| Crystal | Symmetry | Method | Result |
|---|---|---|---|
| C14 TiZn2 | P6_3/mmc, hexagonal | DFT (PBEsol) | spin-resolved plasma frequency (majority channel) 1.7 eV; Fermi-level DOS of majority-spin electrons 0.16 per eV per atom; λep for majority-spin carriers 0.22; λtr (majority spin) 0.22; minority-spin plasma energy 2.3 eV; minority-spin electronic density of states N_↓(EF) 0.38 per eV per atom |
| Al4IrPt3Sr2 | P-4m2, tetragonal | r2SCAN meta-GGA | intraband plasma frequency Ωp 4.0 eV; rms Fermi velocity 0.54 ×10⁶ m/s; ω_log 13 meV; ħω̄_2 20 meV; λ⟨ω²⟩ 140 meV²; phonon energy ħω where cumulative λ(ω) reaches λ/2 11 meV |
| CInTi2 MAX phase | - | r2SCAN meta-GGA | intraband plasma frequency Ωp 3.6 eV; rms Fermi velocity 0.52 ×10⁶ m/s; spin-summed Fermi-level DOS 0.28 per eV per atom; electron–phonon coupling constant λ 0.13; λtr 0.16; phonon energy at 50% of the integrated transport EPC strength λtr 31 meV |
| Ca2Ni2Rh | Immm | r2SCAN meta-GGA | intraband plasma frequency Ωp 3.5 eV; rms Fermi velocity 0.47 ×10⁶ m/s; ω_log 16 meV; ħω̄_2 19 meV; λ⟨ω²⟩ 51 meV²; phonon energy ħω where cumulative λ(ω) reaches λ/2 17 meV |
| L12 YPt3 | Pm-3m | r2SCAN meta-GGA | intraband plasma frequency Ωp 5.0 eV; rms Fermi velocity 0.48 ×10⁶ m/s; ω_log 11 meV; ħω̄_2 13 meV; λ⟨ω²⟩ 46 meV²; phonon energy ħω where cumulative λ(ω) reaches λ/2 12 meV |
| AuInN2Ti4 | P-6m2, hexagonal | PBEsol+SOC | plasma frequency along the a axis 3.0 eV; plasma energy along the c axis 2.5 eV |
| Ge2Pd2Th | I4/mmm, tetragonal | r2SCAN meta-GGA | intraband plasma frequency Ωp 5.0 eV; rms Fermi velocity 0.66 ×10⁶ m/s; spin-summed Fermi-level DOS 0.42 per eV per atom; electron–phonon coupling constant λ 0.49; λtr 0.50; phonon energy at 50% of the integrated transport EPC strength λtr 8.9 meV |
| AlCa2Rh2 | Immm, orthorhombic | r2SCAN meta-GGA | plasma frequency along the a axis 6.0 eV; Drude plasma frequency along b 4.8 eV; plasma energy along the c axis 3.5 eV |
| HfAu | P4/nmm | PBEsol+SOC | plasma frequency along the a axis 4.6 eV; plasma energy along the c axis 3.6 eV |
| Zr6Bi2P | P-62m | r2SCAN meta-GGA | intraband plasma frequency Ωp 2.3 eV; rms Fermi velocity 0.25 ×10⁶ m/s; spin-summed Fermi-level DOS 0.69 per eV per atom; electron–phonon coupling constant λ 0.62; λtr 0.64; phonon energy at 50% of the integrated transport EPC strength λtr 16 meV |
| Bi3Sr | Pm-3m, cubic | PBEsol+SOC | intraband plasma frequency Ωp 5.2 eV; rms Fermi velocity 0.78 ×10⁶ m/s; spin-summed Fermi-level DOS 0.52 per eV per atom; electron–phonon coupling constant λ 1.02; λtr 1.05; phonon energy at 50% of the integrated transport EPC strength λtr 5.4 meV |
| TaPt3 | Pmmn | r2SCAN meta-GGA | plasma frequency along the a axis 4.3 eV; Drude plasma frequency along b 4.1 eV; plasma energy along the c axis 2.7 eV |